compound; symmetry; theory; calculated smallest direct gap [eV]
NaAlP2Se6; C2; r²SCAN+rVV10; 2.565